Task: estimate the r2SCAN+rVV10 with independent particles and HSE06's gap, where absorption reaches 1 per μm result for bismuth telluride iodide [P3m1, #156] (geometry from r2SCAN plus rVV10 nonlocal correlation).
Answer: calculated Eg^opt 1.77 eV
Experimentally, it has an optical gap of 0.39 eV (295 K, absorption).